DFT results

Crystal  Symmetry  Case  Method  Remark  Result
Ti$_{2}$Ta$_{2}$In  I4/mmm, No. 139  -  GGA-PBEsol  -  shear modulus μ 68 GPa; elastic modulus 175 GPa
Zr$_{3}$Ag$_{2}$Zn$_{4}$  P-3m1, No. 164  -  r²SCAN  -  worst-axis ρ$_{0λ}$ 28.4 ×10⁻¹⁶ Ω m²
Nb$_{2}$IrPtSi$_{2}$  P2$_{1}$/c, No. 14  2 + 2 superlattice  GGA-PBEsol  -  θ$_{D}$^el 429.0 K
monoclinic Bi2CeRb3S6  C2/m  -  HSE06  -  theoretical smallest valence-to-conduction band separation at the same k-point 2.92 eV
CrCuAu6  P4/mmm  -  r²SCAN  -  average QTAIM charge of Cr 1.01 e; average QTAIM charge of Cu 0.41 e; average QTAIM charge of Au -0.24 e
LaMn$_{2}$Ir$_{3}$  P6/mmm, No. 191  -  r2SCAN + SOC  -  orbital moment per Mn atom (M ∥ c) 0.023 μB; orbital moment per La atom (M ∥ a) 0.001 μB; orbital moment per Mn atom (M ∥ a) 0.051 μB
AcPd$_{5}$Si  P4/mmm, No. 123  -  r²SCAN  -  shear modulus μ 40 GPa; elastic modulus 109 GPa
Sn6STe5  P-3m1  -4.5% biaxial strain in the (10-10) plane, other dimensions held  PET-OMat-S (machine-learned potential)  -  lowest zone-centre optic mode frequency (negative when imaginary) 32.86 cm^-1
CaYIrPd  F-43m  -  r²SCAN  -  shear modulus μ 36.0 GPa; elastic modulus 96.3 GPa; Poisson coefficient 0.34; mass density 8.75 g cm⁻³; incompressibility K 98.3 GPa; universal elastic anisotropy (A$_{U}$) 0.09
MgTiSiO$_{5}$  Cc, No. 9  at 300 K  r²SCAN  -  third-order anharmonic force in classically sampled thermal configurations as a percent of the harmonic force 14; Γ$_{4ph}$ as a percentage of Γ$_{total}$ for heat-carrying phonons 9; coherences' conductivity κ$_{C}$ as a percentage of total lattice thermal conductivity 21
Sr$_{3}$Ga$_{2}$P$_{4}$  C2/c, No. 15  P interstitial, in the growth that favours it most  r2SCAN with HSE06 band edges  -  charge-state +1 formation energy (E$_{F}$ at the VB maximum) 0.79 eV; charge-state 0 formation energy (E$_{F}$ at the VB maximum) 1.28 eV; charge-state -1 formation energy (E$_{F}$ at the VB maximum) 2.03 eV
Ba$_{2}$CaPd$_{4}$Ge$_{3}$  P-4m2, No. 115  -  r²SCAN  -  5p orbital population per Ba atom (occupied states) 6.0; Ba 5p-band center vs. E$_{F}$ (occupied states) -13.51 eV; 4d orbital population per Pd atom (occupied states) 9.4; Pd 4d-band center vs. E$_{F}$ (occupied states) -3.19 eV; 4s orbital population per Ge atom (occupied states) 1.6; Ge 4s-band center vs. E$_{F}$ (occupied states) -8.47 eV
VSe$_{2}$  R3m, No. 160  at 1 GPa  r2SCAN+D3(BJ)  -  lowest zone-centre optic mode frequency (negative when imaginary) 132.1 cm^-1
BaGd$_{2}$Te$_{4}$  Pnma, No. 62  at 600 K  r2SCAN+rVV10  -  median heat-carrier speed in the most thermally conductive direction 1.1 km/s; median heat-carrier lifetime in the most thermally conductive direction 5.6 ps
Bi$_{2}$O$_{3}$(010)/MoSe$_{2}$(0001) junction  -  -  r2SCAN+rVV10 with HSE06 band edges  -  valence band offset (film relative to the substrate) -0.47 eV
PuIrIn$_{5}$  P4/mmm, No. 123  -  r²SCAN  -  average QTAIM charge of Pu 1.08 e; average QTAIM charge of Ir -1.37 e; average QTAIM charge of In 0.06 e
MoPt$_{2}$Se$_{4}$Te$_{2}$  C2/m, No. 12  -  rVV10  -  compression modulus 48 GPa
Re on Si(110)  -  -  r²SCAN  -  interfacial energy 0.939 J/m^2
BaInP  Pnma, No. 62  -  GGA-PBEsol  -  E$_{f}$ -0.8 eV/atom
La10N2O4Se7S  Cm  -  r²SCAN  -  hole conductivity effective mass (directional harmonic mean) 2.137 m_e; mixing enthalpy with respect to C2/m La$_{5}$NO$_{2}$S$_{4}$ and C2/m La$_{5}$NO$_{2}$Se$_{4}$ -5.301 meV/atom
Cu$_{8}$Ag  I4/mmm, No. 139  -  r²SCAN  -  compression modulus 154 GPa
CoIr7  Fm-3m  -  r²SCAN  -  second-order elastic constant C$_{11}$ 567 GPa; second-order elastic constant C$_{12}$ 240 GPa; second-order elastic constant C$_{44}$ 254 GPa
ordered Mg$_{0.5}$Zn$_{0.5}$S  I-42d, No. 122  -  HSE06  -  theoretical minimum direct band gap 3.935 eV
BiInTe$_{2}$  R3m, No. 160  -  r2SCAN + SOC  The undoped crystal's own electrons and holes change the coefficient by 10 μV/K or more up to 10²⁰ per cm³ at 300 K, up to 10²⁰ at 600 K and up to 10²⁰ at 900 K, and the second set's often at heavier doping and lower temperature too. Those values hang on the overlap, and on giving electrons and holes the same relaxation time. r2SCAN can close a real gap. HSE06 gives these bands no gap  300 K thermoelectric power (TEP) without doping 10 μV K⁻¹; 600 K thermoelectric power (TEP) without doping 17 μV K⁻¹; 900 K thermoelectric power (TEP) without doping 13 μV K⁻¹